{"formula": "pseudo-hollandite TlCr5S8", "xc": "DFT-r2SCAN", "mean-field ordering temperature [K]": 236}
{"formula": "tetragonal Y5Si2Bi", "sg": "I4/mcm, tetragonal", "xc": "DFT-r2SCAN", "mean-field ordering temperature [K]": 209, "asymptotic Curie temperature [K]": 203, "bandwidth of spin-wave excitations [meV]": 423}
{"formula": "rhombohedral CdMnIn2Cl6", "sg": "R-3, rhombohedral", "xc": "r2SCAN+U+rVV10", "mean-field ordering temperature [K]": 12, "asymptotic Curie temperature [K]": -37}
{"formula": "monoclinic FrTi2Cl7", "sg": "P21/m, monoclinic", "xc": "r2SCAN+U+rVV10", "mean-field ordering temperature [K]": 51, "asymptotic Curie temperature [K]": -40, "bandwidth of spin-wave excitations [meV]": 17, "maximum spin-wave velocity [km s⁻¹]": 6.8}
{"formula": "tetragonal TiTaPt2", "sg": "P4/mmm, tetragonal", "xc": "DFT-r2SCAN", "mean-field ordering temperature [K]": 363, "asymptotic Curie temperature [K]": 362}
{"formula": "2H-barium cobaltate", "sg": "P63/mmc, hexagonal", "xc": "r2SCAN+U", "mean-field ordering temperature [K]": 146, "asymptotic Curie temperature [K]": 146, "bandwidth of spin-wave excitations [meV]": 134}